Simulation summary

Calculations on TlHg₂PaCl₆ in Fm3̄m, #225 with r²SCAN+rVV10 yield a conduction-band density-of-states effective mass of 30 m_0, a 300 K effective density of conduction-band states NC of 4e+21 per cm³, a spacing of the two lowest CBs of 0.28 eV, a mh* of 3.7 m_0, a hole DOS mass mdh of 10 m_0 and an effective density of states in the valence band at 300 K of 8.2e+20 per cm³.
Calculations on C₉H₁₇NO₄ in P2₁, #4 with r²SCAN+rVV10 yield a conduction-band density-of-states effective mass of 2.8 m_0, a 300 K effective density of conduction-band states NC of 1.2e+20 per cm³, a spacing of the two lowest CBs of 0.17 eV, a mh* of 7.2 m_0, a hole DOS mass mdh of 5.8 m_0 and an effective density of states in the valence band at 300 K of 3.5e+20 per cm³.
With DFT (r2SCAN), we obtain for La4N2S3 in C2/c a conduction-band density-of-states effective mass of 1.9 m_0, a 300 K effective density of conduction-band states NC of 6.8e+19 per cm³, a spacing of the two lowest CBs of 0.37 eV, a mh* of 2.3 m_0, a hole DOS mass mdh of 5.0 m_0 and an effective density of states in the valence band at 300 K of 2.8e+20 per cm³.
Calculations on Sn₂H₃CPO₃Cl₂ in P1̄, #2 with r²SCAN+rVV10 yield a conduction-band density-of-states effective mass of 2.4 m_0, a 300 K effective density of conduction-band states NC of 9.4e+19 per cm³, a spacing of the two lowest CBs of 0.28 eV, a mh* of 2.2 m_0, a hole DOS mass mdh of 2.4 m_0 and an effective density of states in the valence band at 300 K of 9.3e+19 per cm³.
Calculations on hafnium oxysulfide in P4/nmm, #129 with DFT (r2SCAN) yield a conduction-band density-of-states effective mass of 0.42 m_0, a 300 K effective density of conduction-band states NC of 6.9e+18 per cm³, a spacing of the two lowest CBs of 1.10 eV, a mh* of 0.67 m_0, a hole DOS mass mdh of 1.2 m_0 and an effective density of states in the valence band at 300 K of 3.4e+19 per cm³.
Calculations on Ba₃SiBr₂ in C2/m, #12 with r²SCAN+rVV10 yield a conduction-band density-of-states effective mass of 0.98 m_0, a 300 K effective density of conduction-band states NC of 2.4e+19 per cm³, a spacing of the two lowest CBs of 0.33 eV, a mh* of 2.2 m_0, a hole DOS mass mdh of 3.4 m_0 and an effective density of states in the valence band at 300 K of 1.6e+20 per cm³.
Calculations on BaAsH in P21/m with r²SCAN+rVV10 yield a conduction-band density-of-states effective mass of 0.81 m_0, a 300 K effective density of conduction-band states NC of 1.8e+19 per cm³, a spacing of the two lowest CBs of 0.00 eV, a mh* of 0.46 m_0, a hole DOS mass mdh of 0.71 m_0 and an effective density of states in the valence band at 300 K of 1.5e+19 per cm³.
Calculations on potassium hexachloromolybdate(IV) in C2/m, #12 with r²SCAN+U+rVV10 yield a conduction-band density-of-states effective mass of 4.3 m_0, a 300 K effective density of conduction-band states NC of 2.2e+20 per cm³, an energy of the next same-spin conduction band above the lowest conduction band of 1.18 eV, a mh* of 3.9 m_0, a hole DOS mass mdh of 3.4 m_0 and an effective density of states in the valence band at 300 K of 1.6e+20 per cm³.
Calculations on Li₂LaIO₆ in R3̄, #148 with DFT (r2SCAN) yield a conduction-band density-of-states effective mass of 3.2 m_0, a 300 K effective density of conduction-band states NC of 1.5e+20 per cm³, a spacing of the two lowest CBs of 1.70 eV, a mh* of 3.3 m_0, a hole DOS mass mdh of 13 m_0 and an effective density of states in the valence band at 300 K of 1.2e+21 per cm³.
Calculations on Mg₁₄ZnCrO₁₆ in Pmmm, #47 with r²SCAN+U yield a conduction-band density-of-states effective mass of 1.2 m_0, a 300 K effective density of conduction-band states NC of 3.4e+19 per cm³, an energy of the next same-spin conduction band above the lowest conduction band of 0.57 eV, an energy separation to the opposite-spin conduction band minimum of 0.53 eV, a mh* of 2.2 m_0 and a hole DOS mass mdh of 1.9 m_0.
With r²SCAN+U, we obtain for CsCrAs₂O₇ in P2₁/c, #14 a conduction-band density-of-states effective mass of 5.2 m_0, a 300 K effective density of conduction-band states NC of 3e+20 per cm³, an energy of the next same-spin conduction band above the lowest conduction band of 0.00 eV, a mh* of 9.2 m_0, a hole DOS mass mdh of 6.1 m_0 and an effective density of states in the valence band at 300 K of 3.8e+20 per cm³.
With DFT (r2SCAN), we obtain for Li3Ca2PaSe6 in C2/m a conduction-band density-of-states effective mass of 21 m_0, a 300 K effective density of conduction-band states NC of 2.4e+21 per cm³, a spacing of the two lowest CBs of 0.13 eV, a mh* of 1.5 m_0, a hole DOS mass mdh of 4.6 m_0 and an effective density of states in the valence band at 300 K of 2.5e+20 per cm³.
Calculations on K3Al2As3 in P21/m with r²SCAN+rVV10 yield a conduction-band density-of-states effective mass of 0.37 m_0, a 300 K effective density of conduction-band states NC of 5.7e+18 per cm³, a spacing of the two lowest CBs of 0.09 eV, a mh* of 1.2 m_0, a hole DOS mass mdh of 1.4 m_0 and an effective density of states in the valence band at 300 K of 4.1e+19 per cm³.
With DFT (r2SCAN), we obtain for LiAgSb₂Se₄ in P2/m, #10 a conduction-band density-of-states effective mass of 0.19 m_0, a 300 K effective density of conduction-band states NC of 2.1e+18 per cm³, a spacing of the two lowest CBs of 0.59 eV, a mh* of 0.28 m_0, a hole DOS mass mdh of 0.49 m_0 and an effective density of states in the valence band at 300 K of 8.6e+18 per cm³.
With DFT (r2SCAN), we obtain for jalpaite Ag₃CuS₂ a conduction-band density-of-states effective mass of 0.35 m_0, a 300 K effective density of conduction-band states NC of 5.3e+18 per cm³, a spacing of the two lowest CBs of 0.55 eV, a mh* of 0.70 m_0, a hole DOS mass mdh of 1.1 m_0 and an effective density of states in the valence band at 300 K of 2.8e+19 per cm³.
With DFT (r2SCAN), we obtain for K₂Sn₂Si₂O₇ in P3̄m1, #164 a conduction-band density-of-states effective mass of 0.95 m_0, a 300 K effective density of conduction-band states NC of 2.3e+19 per cm³, a spacing of the two lowest CBs of 2.59 eV, a mh* of 1.9 m_0, a hole DOS mass mdh of 2.0 m_0 and an effective density of states in the valence band at 300 K of 7e+19 per cm³.